First-principles data

Calculations on triclinic AgNiO(AsO4) [P-1, #2] with r2SCAN+U yield an average electron effective mass of 4.70 m_e. Calculations on monoclinic HgOsCl6 [C2/c, #15] with r2SCAN+rVV10 yield an average electron effective mass of 22.00 m_e. Calculations on HgPuO4 [P21/c] with r²SCAN yield an average electron effective mass of 3.20 m_e. With r2SCAN+U, we obtain for triclinic BaV8O16 [P-1, #2] an average electron effective mass of 8.40 m_e. Calculations on hexagonal PbZnSe2 [P63mc, #186] with r²SCAN yield an average electron effective mass of 1.05 m_e. Calculations on rhombohedral Y3ScO6 [R-3, #148] with r²SCAN yield an average electron effective mass of 0.66 m_e. Calculations on monoclinic NaSr2NpTe4 [P2/m, #10] with r2SCAN+rVV10 yield an average electron effective mass of 0.42 m_e. Calculations on HgBe2Te3 [Imm2] with SG4 (remark: doubtful) yield an average electron effective mass of 0.43 m_e. With r²SCAN, we obtain for RbTl(SO4)2 [R32] an average electron effective mass of 1.90 m_e. With rSCAN, we obtain for hexagonal molybdenum trisulphide [P63, #173] an average electron effective mass of 0.79 m_e. With r2SCAN+U, we obtain for Mn2Mo3O8 [P63mc] an average electron effective mass of 8.90 m_e. Calculations on trigonal LaYCu2S4 [P-3m1, #164] with r²SCAN yield an average electron effective mass of 0.81 m_e. Calculations on tetragonal calcium thioaluminate [I422, #97] (under uniaxial strain of +1.6% in the [100] direction, other dimensions fixed) with HSE06 yield an average electron effective mass of 0.47 m_e. With r2SCAN+SOC, we obtain for orthorhombic Tl2PdClBr3 [Amm2, #38] an average electron effective mass of 0.75 m_e. Calculations on TaNbCo2Si2 [P-4m2] with r²SCAN yield an average electron effective mass of 0.25 m_e. With r²SCAN, we obtain for K2Al2Sb2O7 [P-3m1] an average electron effective mass of 0.72 m_e. Calculations on CH4N2Se [P21212] (at 2 GPa) with N12 yield an average electron effective mass of 1.27 m_e. Calculations on trigonal NaSrTbCl6 [P-31c, #163] with r2SCAN+rVV10 yield an average electron effective mass of 2.00 m_e. Calculations on CsLaCoO4 [P21/m] with r2SCAN+U yield an average electron effective mass of 23.00 m_e. With r2SCAN+U, we obtain for monoclinic NaCo3(HAsO4)2(AsO4) [C2/c, #15] an average electron effective mass of 0.42 m_e. With r2SCAN+U, we obtain for ZnMnO3 [R-3] an average electron effective mass of 2.30 m_e. Calculations on trigonal PbHfCl6 [P-31c, #163] with r2SCAN+rVV10 yield an average electron effective mass of 11.00 m_e. With r2SCAN+U, we obtain for purpurite (manganic phosphate) an average electron effective mass of 2.30 m_e. Calculations on trigonal B3Sb2As [P3m1, #156] with TASK yield an average electron effective mass of 0.29 m_e.